Computed values

Eu(SH)Br [P63mc] / r2SCAN+rVV10 / electron effective mass in the ab plane: 0.60 m_e / me*[001]: 0.88 m_e